{"compound": "cubic BaSrPt4", "space_group": "F-43m", "method": "r2SCAN meta-GGA", "reflectance (λ = 450 nm) [%]": 44, "reflectance (λ = 550 nm) [%]": 65, "reflectance (λ = 633 nm) [%]": 63, "reflectance (λ = 650 nm) [%]": 62}
{"compound": "MgRh6Al5", "space_group": "Immm", "method": "r2SCAN meta-GGA", "reflectance (λ = 450 nm) [%]": 48, "reflectance (λ = 550 nm) [%]": 50, "reflectance (λ = 633 nm) [%]": 51, "reflectance (λ = 650 nm) [%]": 52}
{"compound": "cubic V6IrSn", "space_group": "Pm-3", "method": "r2SCAN meta-GGA", "reflectance (λ = 450 nm) [%]": 62, "reflectance (λ = 550 nm) [%]": 66, "reflectance (λ = 633 nm) [%]": 63, "reflectance (λ = 650 nm) [%]": 63}
{"compound": "La6As2PS3", "space_group": "C2/m", "method": "r²SCAN+rVV10", "reflectance (λ = 450 nm) [%]": 28, "reflectance (λ = 550 nm) [%]": 24, "reflectance (λ = 633 nm) [%]": 15, "reflectance (λ = 650 nm) [%]": 13}
{"compound": "tetragonal Ca2Ni3CuSi4", "space_group": "P-4m2", "method": "r2SCAN meta-GGA", "reflectance (λ = 450 nm) [%]": 46, "reflectance (λ = 550 nm) [%]": 55, "reflectance (λ = 633 nm) [%]": 60, "reflectance (λ = 650 nm) [%]": 60}
{"compound": "tetragonal YSc2Al9", "space_group": "P4/mmm", "method": "r2SCAN meta-GGA", "reflectance (λ = 450 nm) [%]": 63, "reflectance (λ = 550 nm) [%]": 64, "reflectance (λ = 633 nm) [%]": 59, "reflectance (λ = 650 nm) [%]": 59}
{"compound": "tetragonal Ag2AuGa", "space_group": "P4/mmm", "method": "r2SCAN meta-GGA", "reflectance (λ = 450 nm) [%]": 70, "reflectance (λ = 550 nm) [%]": 77, "reflectance (λ = 633 nm) [%]": 81, "reflectance (λ = 650 nm) [%]": 82}
{"compound": "orthorhombic CaYGa3", "space_group": "Cmcm", "method": "r2SCAN meta-GGA", "reflectance (λ = 450 nm) [%]": 39, "reflectance (λ = 550 nm) [%]": 48, "reflectance (λ = 633 nm) [%]": 51, "reflectance (λ = 650 nm) [%]": 51}
{"compound": "rhombohedral chromium(III) selenide", "method": "r2SCAN meta-GGA", "reflectance (λ = 450 nm) [%]": 37, "reflectance (λ = 550 nm) [%]": 38, "reflectance (λ = 633 nm) [%]": 34, "reflectance (λ = 650 nm) [%]": 34}
{"compound": "rhombohedral Y3Pd8In", "space_group": "R3m", "method": "r2SCAN meta-GGA", "reflectance (λ = 450 nm) [%]": 55, "reflectance (λ = 550 nm) [%]": 56, "reflectance (λ = 633 nm) [%]": 57, "reflectance (λ = 650 nm) [%]": 57}
{"compound": "cubic BaRhIn", "space_group": "P2_13", "method": "r2SCAN meta-GGA", "reflectance (λ = 450 nm) [%]": 44, "reflectance (λ = 550 nm) [%]": 51, "reflectance (λ = 633 nm) [%]": 54, "reflectance (λ = 650 nm) [%]": 55}
{"compound": "Ca3Tl2Pb", "space_group": "Cmmm", "method": "r2SCAN meta-GGA", "reflectance (λ = 450 nm) [%]": 44, "reflectance (λ = 550 nm) [%]": 65, "reflectance (λ = 633 nm) [%]": 77, "reflectance (λ = 650 nm) [%]": 78}